RbPSeS$_2$ (Immm, no. 71), temp. 300 K; r2SCAN+rVV10; 50% quantile of the κ$_L$-weighted phonon frequency distribution 33 cm^-1; 90% quantile of the κ$_L$-weighted phonon frequency distribution 301 cm^-1
kagome iron monostannide (P6/mmm, no. 191), temp. 600 K; r²SCAN; 50% quantile of the κ$_L$-weighted phonon frequency distribution 66 cm^-1; 90% quantile of the κ$_L$-weighted phonon frequency distribution 210 cm^-1